Simulation summary

MnLi2P2 in No. 164; DFT (r2SCAN); current polarization (j_↑ − j_↓)/(j_↑ + j_↓) 79 %; minimum plasma frequency over all directions 2.00 eV; maximum plasma frequency over all directions 2.53 eV; resistivity × mean free path (ρλ) 45.5 10⁻¹⁶ Ω m²; minimum ρλ over the transport axes 35.7 10⁻¹⁶ Ω m²; ρλ figure of merit along the least favorable axis 52.8 10⁻¹⁶ Ω m²
GaMnH3 in No. 221; DFT (r2SCAN); current polarization (j_↑ − j_↓)/(j_↑ + j_↓) 3 %; minimum plasma frequency over all directions 6.01 eV; maximum plasma frequency over all directions 6.01 eV; resistivity × mean free path (ρλ) 11.4 10⁻¹⁶ Ω m²; minimum ρλ over the transport axes 11.4 10⁻¹⁶ Ω m²; ρλ figure of merit along the least favorable axis 11.4 10⁻¹⁶ Ω m²
ordered Fe3Sn0.5Ge0.5 in No. 123; DFT (r2SCAN); current polarization (j_↑ − j_↓)/(j_↑ + j_↓) 80 %; minimum plasma frequency over all directions 4.95 eV; maximum plasma frequency over all directions 5.37 eV; resistivity × mean free path (ρλ) 12.5 10⁻¹⁶ Ω m²; minimum ρλ over the transport axes 11.7 10⁻¹⁶ Ω m²; ρλ figure of merit along the least favorable axis 14.5 10⁻¹⁶ Ω m²
antiperovskite SnMn3N in No. 221; DFT (r2SCAN); current polarization (j_↑ − j_↓)/(j_↑ + j_↓) 0.0 %; minimum plasma frequency over all directions 2.74 eV; maximum plasma frequency over all directions 2.74 eV; resistivity × mean free path (ρλ) 26.0 10⁻¹⁶ Ω m²; minimum ρλ over the transport axes 26.0 10⁻¹⁶ Ω m²; ρλ figure of merit along the least favorable axis 26.0 10⁻¹⁶ Ω m²
ZrFeCo in Imma; DFT (r2SCAN); current polarization (j_↑ − j_↓)/(j_↑ + j_↓) 27 %; minimum plasma frequency over all directions 3.38 eV; maximum plasma frequency over all directions 3.64 eV; resistivity × mean free path (ρλ) 13.3 10⁻¹⁶ Ω m²; minimum ρλ over the transport axes 12.7 10⁻¹⁶ Ω m²; ρλ figure of merit along the least favorable axis 14.5 10⁻¹⁶ Ω m²
gamma′-PdFe3N; DFT (r2SCAN); current polarization (j_↑ − j_↓)/(j_↑ + j_↓) -31 %; minimum plasma frequency over all directions 3.47 eV; maximum plasma frequency over all directions 3.47 eV; resistivity × mean free path (ρλ) 12.5 10⁻¹⁶ Ω m²; minimum ρλ over the transport axes 12.5 10⁻¹⁶ Ω m²; ρλ figure of merit along the least favorable axis 12.5 10⁻¹⁶ Ω m²